r²SCAN gives Cu2Au2In [C2/m] a NN Cu–Cu separation of 2.65 angstrom, a closest Cu–Au contact distance of 2.71 angstrom and a closest Au–In contact distance of 2.80 angstrom. r2SCAN+U+rVV10 gives CsTmMnCl6 [P312] a closest Mn–Cl contact distance of 2.55 angstrom, a closest Tm–Cl contact distance of 2.59 angstrom and a closest Cs–Cl contact distance of 3.43 angstrom. r2SCAN+rVV10 predicts that Rb2YP2S7 [C2] has a closest P–S contact distance of 1.99 angstrom, a closest Y–S contact distance of 2.78 angstrom and a closest Rb–S contact distance of 3.32 angstrom. r²SCAN predicts that Ti5Ge [P-62m] has a NN Ti–Ti separation of 2.70 angstrom and a closest Ti–Ge contact distance of 2.77 angstrom. r2SCAN+U predicts that LiFe4(PO4)4 [C2] has a closest P–O contact distance of 1.49 angstrom, a closest Fe–O contact distance of 1.90 angstrom and a closest Li–O contact distance of 1.91 angstrom. r²SCAN predicts that La9InAl2 [P4/mmm] has a closest La–Al contact distance of 3.51 angstrom, a NN La–La separation of 3.52 angstrom and a closest La–In contact distance of 3.55 angstrom. r²SCAN predicts that Cu4MnSi2S7 [C2] has a closest Si–S contact distance of 2.11 angstrom, a closest Cu–S contact distance of 2.28 angstrom and a closest Mn–S contact distance of 2.41 angstrom. r2SCAN+rVV10 gives C20H24As2Cl2O4S4 [P-1] a closest C–H contact distance of 1.08 angstrom, a closest C–O contact distance of 1.35 angstrom, a NN C–C separation of 1.39 angstrom, a closest C–S contact distance of 1.85 angstrom, a closest As–S contact distance of 2.21 angstrom and a closest As–Cl contact distance of 2.31 angstrom. r2SCAN+U predicts that Mg30CoCrO32 [P4/mmm] has a closest Cr–O contact distance of 1.97 angstrom, a closest Mg–O contact distance of 2.01 angstrom and a closest Co–O contact distance of 2.19 angstrom. r²SCAN gives SrLaTcN4 [P21/m] a closest Tc–N contact distance of 1.79 angstrom, a closest La–N contact distance of 2.48 angstrom and a closest Sr–N contact distance of 2.68 angstrom. r²SCAN gives Ba2Cu3AgAs4 [P-4m2] a closest Cu–As contact distance of 2.53 angstrom, a closest Ag–As contact distance of 2.66 angstrom and a closest Ba–As contact distance of 3.38 angstrom. r²SCAN predicts that Zr2Pd4Au3 [C2/m] has a closest Pd–Au contact distance of 2.82 angstrom, a closest Zr–Pd contact distance of 2.83 angstrom and a NN Au–Au separation of 2.84 angstrom. r²SCAN gives HfZrN2 [P6_3/mmc] a closest Hf–N contact distance of 2.22 angstrom and a closest Zr–N contact distance of 2.35 angstrom. r²SCAN predicts that ScIn2 [I4_1/amd] has a NN In–In separation of 3.01 angstrom and a closest Sc–In contact distance of 3.06 angstrom. r2SCAN+rVV10 gives RbInTe2 [I4/mcm] a closest In–Te contact distance of 2.83 angstrom and a NN Rb–Rb separation of 3.69 angstrom. r²SCAN gives Y3Rh4Sn4 [Immm] a closest Rh–Sn contact distance of 2.58 angstrom, a closest Y–Sn contact distance of 3.15 angstrom and a closest Y–Rh contact distance of 3.21 angstrom.